Compound  Space group  Case  Method  Result
La5AlSn2  I4/mcm  119Sn Mössbauer parameters  r²SCAN  Sn isomer shift δ (vs. CaSnO3 or SnO2) 1.92 mm/s; quadrupolar splitting for Sn -1.15 mm/s; principal component of the electric field gradient at the tin site 12.9 ×10²¹ V/m²; quadrupole asymmetry parameter for tin 0.67
Ag3Mg2SnS6  C2/m  119Sn Mössbauer parameters  r²SCAN  Sn isomer shift δ (vs. CaSnO3 or SnO2) 1.34 mm/s; quadrupolar splitting for Sn 0.00 mm/s; principal component of the electric field gradient at the tin site 0.012 ×10²¹ V/m²; quadrupole asymmetry parameter for tin 0.71
SnGeSe2  P21/m  119Sn Mössbauer spectrum  r²SCAN+rVV10  Sn isomer shift δ (vs. CaSnO3 or SnO2) 3.59 mm/s; quadrupolar splitting for Sn 0.18 mm/s; principal component of the electric field gradient at the tin site -2.10 ×10²¹ V/m²
Mg2Pt5Sn  Pbam  119Sn Mössbauer parameters  r²SCAN  Sn isomer shift δ (vs. CaSnO3 or SnO2) 1.24 mm/s; quadrupolar splitting for Sn -0.64 mm/s; principal component of the electric field gradient at the tin site 7.53 ×10²¹ V/m²; quadrupole asymmetry parameter for tin 0.33
NiIrZnSn  F-43m  119Sn Mössbauer spectrum  r²SCAN  Sn isomer shift δ (vs. CaSnO3 or SnO2) 1.14 mm/s; quadrupolar splitting for Sn 0.00 mm/s
La8CoSn2  C2/m  119Sn Mössbauer parameters  r²SCAN  Sn isomer shift δ (vs. CaSnO3 or SnO2) 1.81 mm/s; quadrupolar splitting for Sn 0.45 mm/s; principal component of the electric field gradient at the tin site -4.89 ×10²¹ V/m²; quadrupole asymmetry parameter for tin 0.83
LaMgCrSnO6  Pc  119Sn Mössbauer parameters  r²SCAN  Sn isomer shift δ (vs. CaSnO3 or SnO2) 0.16 mm/s; quadrupolar splitting for Sn -0.23 mm/s; principal component of the electric field gradient at the tin site 2.69 ×10²¹ V/m²; quadrupole asymmetry parameter for tin 0.42
Sc5Ru4Sn  P4/mmm  119Sn Mössbauer parameters  r²SCAN  Sn isomer shift δ (vs. CaSnO3 or SnO2) 1.96 mm/s; quadrupolar splitting for Sn 0.86 mm/s; principal component of the electric field gradient at the tin site -10.3 ×10²¹ V/m²; quadrupole asymmetry parameter for tin 0.00
Ba13Sn8Si6As22  I-42m  119Sn Mössbauer parameters  r²SCAN+rVV10  Sn isomer shift δ (vs. CaSnO3 or SnO2) 2.55 mm/s; quadrupolar splitting for Sn 1.28 mm/s; principal component of the electric field gradient at the tin site -15.2 ×10²¹ V/m²; quadrupole asymmetry parameter for tin 0.27
Zn12Sn  I4/mmm  119Sn Mössbauer parameters  r²SCAN  Sn isomer shift δ (vs. CaSnO3 or SnO2) 3.35 mm/s; quadrupolar splitting for Sn 0.13 mm/s; principal component of the electric field gradient at the tin site -1.52 ×10²¹ V/m²; quadrupole asymmetry parameter for tin 0.00
Ag2HgSnTe4  I-42m  119Sn Mössbauer parameters  r²SCAN+rVV10  Sn isomer shift δ (vs. CaSnO3 or SnO2) 1.97 mm/s; quadrupolar splitting for Sn -0.01 mm/s; principal component of the electric field gradient at the tin site 0.151 ×10²¹ V/m²; quadrupole asymmetry parameter for tin 0.00
TlAlSn2F8  P-1  119Sn Mössbauer parameters  r²SCAN  Sn isomer shift δ (vs. CaSnO3 or SnO2) 3.56 mm/s; quadrupolar splitting for Sn 1.42 mm/s; principal component of the electric field gradient at the tin site -17.1 ×10²¹ V/m²; quadrupole asymmetry parameter for tin 0.16
CdSnSbP  I212121  119Sn Mössbauer parameters  r²SCAN+rVV10  Sn isomer shift δ (vs. CaSnO3 or SnO2) 1.82 mm/s; quadrupolar splitting for Sn 0.37 mm/s; principal component of the electric field gradient at the tin site -4.13 ×10²¹ V/m²; quadrupole asymmetry parameter for tin 0.67